Computed values

ordered YInSe2.5S0.5 [Cm, monoclinic], ε_[001] = -4.5%, uniaxial / rVV10 / lowest zone-centre optic mode frequency (negative when imaginary) 24.27 cm⁻¹
SrGeSe2 [Pmc21, orthorhombic], conduction electrons / HSE06 with spin–orbit coupling / Seebeck coefficient at 300 K and a carrier concentration of 1e+18 cm⁻³ -362 μV/K / Seebeck coefficient at 300 K and a carrier concentration of 1e+19 cm⁻³ -175 μV/K / Seebeck coefficient at 300 K and a carrier concentration of 1e+20 cm⁻³ -50 μV/K
Cs3Sr2Br5Cl2 [I4/mmm] / HSE06 hybrid DFT / calculated smallest direct gap 5.73 eV / calculated E_gap with SO coupling 5.45 eV
Y4Ga2O9 [P21/c, monoclinic] / r2SCAN meta-GGA / phonon free energy F_ph(50 K) 63 meV/atom / phonon free energy F_ph(100 K) 61 meV/atom / phonon free energy F_ph(200 K) 52 meV/atom / phonon free energy F_ph(298 K) 35 meV/atom / phonon free energy F_ph(600 K) -55 meV/atom / phonon free energy F_ph(1000 K) -229 meV/atom
C1b MnAuSn / r2SCAN meta-GGA / minimum gold–tin bond distance d_min 2.75 angstrom / minimum manganese–gold bond distance d_min 2.75 angstrom
LaYTl2Te3S [Pm, monoclinic] / DFT (PBEsol) (remark: doubtful) / low-frequency dielectric constant 20.9
KV2O4(IO3)3 [Ima2, orthorhombic] / r2SCAN meta-GGA / convex hull distance ΔE_hull 4 meV/atom / cohesive energy (E_coh) 3.94 eV atom⁻¹ / theoretical density 4.22 g/cm3 / formation energy per atom including spin-orbit coupling -1.253 eV atom⁻¹
SrCuCrS3 [P21/m, monoclinic], temp. 600 K / r2SCAN meta-GGA / median group velocity of heat-carrying phonons along the direction of highest thermal conductivity 2.0 km/s / τ_median of heat carriers along the axis of largest κ 3.5 ps
Hf3Ti4Bi2 [C2/m, monoclinic] / r2SCAN meta-GGA / highest spin moment in any atom-centred sphere 0.85 μB
ThCr2Si2-type BaRu2As2 / r2SCAN meta-GGA / rigidity modulus 41.8 GPa / E-modulus 108 GPa / Poisson ratio (ν) 0.29 / theoretical density 7.57 g/cm3 / K 79.9 GPa / elastic anisotropy index Aᵁ 1.1
Ta2AuC [R-3m, rhombohedral] / r2SCAN meta-GGA / unscreened free-carrier plasma energy ħω_p 5.57 eV / smallest eigenvalue of the unscreened plasma frequency tensor 4.34 eV / lowest bulk plasmon energy 18.35 eV / −Re(ε)/Im(ε) at a wavelength of 633 nm 0.04 / absorptance averaged over the solar spectrum in the opaque limit 44 % / VLT (10 nm film) 26 %
NaSrPt6B2 [P6/mmm, hexagonal] / r2SCAN meta-GGA / absolute value of eQV_zz/h at the strontium nucleus 89.2 MHz / max. NQR freq. (Sr) 14.9 MHz / EFG asymmetry (B) 0.00